With r²SCAN, we obtain for K4Mo2O6S2·3H2O [No. 15] a heat capacity at constant volume (50 K) of 129 J/(mol K), a heat capacity at constant volume (100 K) of 237 J/(mol K), a heat capacity at constant volume (200 K) of 340 J/(mol K), a heat capacity at constant volume (298 K) of 398 J/(mol K), a heat capacity at constant volume (600 K) of 472 J/(mol K) and a heat capacity at constant volume (1000 K) of 508 J/(mol K). With r²SCAN, we obtain for BaPt4Al4 [No. 87] an energy above the convex hull of 32 meV per atom, a cohesive energy E_c of 5.38 eV atom⁻¹, an electronic density of states at the Fermi level N(E_F) of 0.31 per eV per atom, an unrenormalized Sommerfeld coefficient γ_0 of 6.57 mJ/(mol K²), a theoretical density of 9.58 g/cm3 and a heat of formation with spin-orbit effects included of -1.002 eV atom⁻¹.